{"formula": "InSbO4", "sg": "P21/c, monoclinic", "xc": "r²SCAN shifted to the HSE06 gap", "refractive index (589 nm, 32° from c)": 1.97, "RI at 589 nm (along b)": 1.98, "n (λ = 589 nm, E at 53° to a)": 2.04}
{"formula": "Co2CuFeLa4Ge8", "sg": "Cm, monoclinic", "case": "at a pressure of 5 GPa", "xc": "HSEsol+SOC", "calculated band gap Eg [eV]": 0.00}